Simulation summary

intermetallic YPd$_{8}$Zn$_{2}$ [C2/m]; r²SCAN; volume 16 Å³ per atom
Pt2Ni3Pb4 [P3m1], at 3 GPa; r²SCAN; lattice constant a 4.286 Å; lattice constant c 10.48 Å; density 13.89 g/cm³; mean distance to the nearest neighbour 2.618 Å; shortest distance from Ni to its first shell of neighbours 2.482 Å; longest distance from Ni to its first shell of neighbours 2.834 Å